DFT results

strontium bismuth tin oxide (Sr₂BiSnO₆) (P2₁/c, No. 14) by DFT-HSE06 → bandgap calculated with spin–orbit coupling (SOC) 0.00 eV
gallium aluminum antimonide (Ga₂AlSb₃) (I4̄m2, No. 119), (116) surface plane, outermost layer Ga₂AlSb₃, subsurface Ga₂AlSb₃, from the bulk band edges by DFT-HSE06 → CBM depth below vacuum 3.74 eV
niobium hafnium sulfide (NbHfS₄) (P6̄m2, No. 187) by r2SCAN+D3(BJ) → density of states within about 0.2 eV of the Fermi energy 0.540 states/eV per atom
barium gallium neptunium oxide (Ba₂GaNpO₆) (Fm3̄m, No. 225) by DFT-r2SCAN → ΔEf -3.01 eV/atom
MgCo₂Sn₂ intermetallic (Pmmn, No. 59) by DFT-r2SCAN → Vzz at the Mg nucleus 1.31 ×10²¹ V/m², ηQ(Mg) 0.46, magnitude of e²qQ/h at the Mg site 6.31 MHz, Mg NQR frequency ν_NQR (highest line) 1.82 MHz
AcAg2F6 (C2/m) by DFT-r2SCAN → avg. Bader vol. (Ag) 16.3 Å³, avg. Bader vol. (Ac) 21.0 Å³, avg. Bader vol. (F) 14.0 Å³
CaAl2Se4 (I-42m) by PET-OMAD-S (machine-learned potential) → elastic constant C11 37.70 GPa, elastic constant C12 51.50 GPa, elastic constant C13 22.09 GPa, elastic constant C33 39.70 GPa, elastic constant C44 -126.8 GPa
Sr4Sn4O11 (P1) by DFT-r2SCAN → hole Fröhlich coupling constant 2.83, E_bind of the hole polaron 151 meV, hole polaron effective mass 1.9 m0, average longitudinal optical (LO) phonon energy 51 meV
ZrSe₂ monolayer/CoSi₂(110) interface by r2SCAN+rVV10 → unrelaxed separation energy per unit area 0.782 J m⁻², interface distance d 2.432 angstrom, work function Φ of the contact 5.053 eV, change in vacuum level upon adsorption of the 2D material -0.038 eV
Ba2Bi2O2Se3 (C2/m) by r2SCAN with spin–orbit coupling (remark: The undoped crystal's own electrons and holes change the coefficient by 10 μV/K or more up to 10¹⁸ per cm³ at 900 K, and the second set's often at heavier doping and lower temperature too. Those values hang on the gap, and on giving electrons and holes the same relaxation time. r2SCAN usually makes a gap too narrow. HSE06 gives these bands a gap of 1.42 eV) → undoped Seebeck coefficient at 600 K 33 uV/K, undoped Seebeck coefficient at 900 K 18 uV/K
Ca₂MnPt₄Ga₃ intermetallic (P4̄m2, No. 115) by DFT-r2SCAN → DOS at EF with SOC 0.36 per eV per atom
Sr14Al8Ge3 (R-3), (01-12) surface, ending in half a plane of Sr over Al, from the bulk band edges by DFT-r2SCAN → CBM depth below vacuum 2.79 eV
yttrium silver silicide (Y₂Ag₃Si) (Fmmm, No. 69) by DFT-r2SCAN → ε2^inter(0.5 eV) 77, ε2^inter(0.75 eV) 52, ε2^inter(1 eV) 38, ε2^inter(1.25 eV) 25, ε2^inter(1.5 eV) 22, ε2^inter(2 eV) 11
V₃Fe₂Ga₂ intermetallic (R3̄m, No. 166) by DFT-r2SCAN → Vzz at the Fe nucleus 2.28 ×10²¹ V/m², ηQ(Fe) 0.00, Vzz at the Ga nucleus 4.63 ×10²¹ V/m², ηQ(Ga) 0.00, magnitude of e²qQ/h at the Ga site 19.1 MHz, Ga NQR frequency ν_NQR (highest line) 9.57 MHz
BaIr₂PdGa₄ intermetallic (R3̄m, No. 166) by SevenNet-l3i5 (machine-learned potential) → mean atomic volume 19.2 Å^3/atom
Ca₃La₂Pt₄ intermetallic (P2₁/c, No. 14) by DFT-r2SCAN → Vzz at the La nucleus 1.13 ×10²¹ V/m², magnitude of e²qQ/h at the La site 5.63 MHz, La NQR frequency ν_NQR (highest line) 1.20 MHz